Calculated properties

- hexagonal BBeGd [P63/mmc]: DFT-r2SCAN density 6.72 g/cc, cohesive energy 4.85 eV atom⁻¹, DOS(EF) 0.50 per eV per atom